Calculated properties

We ran r2SCAN+rVV10 on C8H12N2O6 (space group P2_1/c, no. 14) and found that its effective mass of electrons is 8.10 m_0. When CsRb2GaAs2 (space group Ibam) is calculated with r2SCAN+rVV10, the effective mass of electrons is 0.19 m_0.